| Compound | Space group | Method | Result |
|---|---|---|---|
| copper tin tantalum oxide Cu₃Sn₂Ta₂O₁₂ | Pn-3 | r2SCAN+U | cell volume V 434.3 Å³; number of atoms in the cell 38 |
| LiUO₂(AsO₄)·4H₂O | P4/n | r2SCAN+rVV10 | cell volume V 442.7 Å³; number of formula units Z 2; volume per atom 10.54 Å³ |
| intermetallic ZrTaAl₄ | F-43m | BEEF-vdW | cell volume V 400.4 Å³; number of atoms in the cell 24 |
| intermetallic CsRb₂Bi | Fm-3m | SG4 | cell volume V (16 atoms) 732.2 Å³; volume per atom 45.76 Å³ |
| intermetallic Nb₅Cr | Cmmm | r2SCAN | cell volume V 203.5 Å³; number of atoms in the cell 12 |
| GeSi3O8 | C2 | SevenNet-l3i5 (machine-learned potential) | cell volume V (24 atoms) 370.3 Å³; volume per atom 15.43 Å³ |
| intermetallic ScNbRuIn | P4mm | PBEsol | cell volume V (Z = 1) 72.42 Å³; volume per atom 18.10 Å³ |
| intermetallic TaBe₃ | R-3m | LDA | cell volume V (hexagonal axes, Z = 9) 358.2 Å³; volume per atom 9.950 Å³ |